| formula | space group | method | remark | result |
|---|---|---|---|---|
| amorphous Ge15As20Te20Se45 | - | r2SCAN+rVV10 | a learned potential made the glass | dens. 4.62 g/cm³ |
| GaAu2BS4 | I-4, tetragonal | r²SCAN | - | mass per unit volume 6.767 g/cm³; mean nearest-neighbour distance 2.128 Å; a-axis length 5.483 Å; lattice parameter c 9.838 Å; avg. NN distance at the Au site (4 neighbors) 2.510 Å |
| TiO4S | I-4, tetragonal | r2SCAN+U+rVV10 | - | mass per unit volume 3.07 g/cm³; energy above the convex hull of competing phases 109 meV atom⁻¹ |
| Mg6Rh4ZnCdSi4 | Cm | r²SCAN | - | mass per unit volume 5.375 g/cm³; mean nearest-neighbour distance 2.573 Å; a-axis length 18.97 Å; b lattice parameter 4.146 Å; lattice parameter c 7.195 Å; angle β between the conventional lattice vectors a and c 112.2 deg |
| SrPd5P2 | Immm | r²SCAN | - | mass per unit volume 8.29 g/cm³ |
| PdF3 | P321 | r²SCAN | - | mass per unit volume 4.77 g/cm³ |
| Al2ZnCu3Si5AsP12 | I-4, tetragonal | r²SCAN | - | mass per unit volume 3.35 g/cm³; energy above the convex hull of competing phases 28 meV atom⁻¹; energy of cohesion 3.97 eV/atom |
| SnHgAg2TeSe3 | Cm, monoclinic | optB86b-vdW | - | mass per unit volume 6.34 g/cm³; energy above the convex hull of competing phases 57 meV atom⁻¹ |